amorphous Al₈₈Y₆.₄Ni₅.₆ / DFT (r2SCAN) (remark: a learned potential made the glass; this method failed its lab check) / combined electronic and vibrational thermal conductivity at 100 K 4.72 W m-1 K-1 / combined electronic and vibrational thermal conductivity at 150 K 6.93 W m-1 K-1 / combined electronic and vibrational thermal conductivity at 200 K 9.07 W m-1 K-1 / combined electronic and vibrational thermal conductivity at 250 K 11.2 W m-1 K-1 / combined electronic and vibrational thermal conductivity at 400 K 17.3 W m-1 K-1 / combined electronic and vibrational thermal conductivity at 500 K 21.4 W m-1 K-1
amorphous W₄₉Zn₂₉Al₂₂ / DFT (r2SCAN) (remark: a learned potential made the glass; some cells are partly ordered; this method failed its lab check) / combined electronic and vibrational thermal conductivity at 100 K 1.63 W m-1 K-1 / combined electronic and vibrational thermal conductivity at 150 K 2.29 W m-1 K-1 / combined electronic and vibrational thermal conductivity at 200 K 2.93 W m-1 K-1 / combined electronic and vibrational thermal conductivity at 250 K 3.54 W m-1 K-1 / combined electronic and vibrational thermal conductivity at 400 K 5.40 W m-1 K-1 / combined electronic and vibrational thermal conductivity at 500 K 6.67 W m-1 K-1